Simulation summary

With r2SCAN, we obtain for tetragonal americium oxychloride (P4/nmm, no. 129) a principal component of the electric field gradient at the oxygen site of -1.31 ×10²¹ V/m², an O-site field-gradient asymmetry parameter of 0.00, an abs(CQ) for O of 0.813 MHz, a highest-frequency O NQR line of 0.244 MHz, a principal component of the electric field gradient at the chlorine site of -1.03 ×10²¹ V/m² and a Cl-site field-gradient asymmetry parameter of 0.00.
With HSE06, we obtain for cubic Si(100)/tetragonal ZnSiAs₂(100), fit 2 (remark: this method missed its lab check) an Ev(Si) - Ev(ZnSiAs₂) of -0.33 eV and an Ec(Si) - Ec(ZnSiAs₂) of -0.90 eV.